orthorhombic TaSn in #65 by HSEsol → theoretical electronic band gap 0.00 eV
monoclinic ordered WSi0.5Ge0.5 in #10 by PET-OMAD-S (machine-learned potential) → softest optical mode frequency at q = 0 (negative if unstable) -123.4 cm^-1
BaBOF3 in P21/c, at 300 K by DFT (r2SCAN) → κph 2.0 W/(m·K), kL (no isotope scattering) 2.1 W/(m·K), lattice thermal conductivity κL for 100 nm grains 1.8 W/(m·K), thermal diffusivity of the lattice 0.89 mm²/s, constant-volume heat capacity 2.30 MJ/(m³ K), heat-capacity-weighted anharmonic phonon linewidth as a percentage of frequency 3.0
BaBAsO5 in P3121 by DFT (r2SCAN) → frequency of the most intense Raman mode 863 cm^-1, integrated intensity of the strongest Raman line as a percentage of the total 33, scattering efficiency per unit path length and solid angle of the strongest Raman peak 120 ×10⁻⁹ per cm per sr, Raman efficiency summed over all modes 350 ×10⁻⁹ per cm per sr, mean ε∞ 2.94
monoclinic Na2Pt(SeO3)2 in #12 by DFT (r2SCAN) → ΔHf -1.14 eV atom⁻¹
monoclinic FrNbCl6 in #15 by r²SCAN+rVV10 → electron density-of-states effective mass 6.0 mₑ, effective conduction band density of states (300 K) 3.7e+20 per cm³, spacing of the two lowest CBs 0.00 eV, mh* 8.8 mₑ, valence-band density-of-states effective mass 13 mₑ, effective DOS Nv (T = 300 K) 1.1e+21 per cm³
orthorhombic HoTcAl in #74 by DFT-PBEsol (remark: 4f moments left out) → total magnetic moment per atom 0.00 μB/atom
tetragonal MnAg2AuS4 in #121 by PBEsol+DMFT → largest lasting magnetic moment of any d shell in the paramagnetic regime 2.127 μB, largest instantaneous d-shell magnetic moment 2.732 μB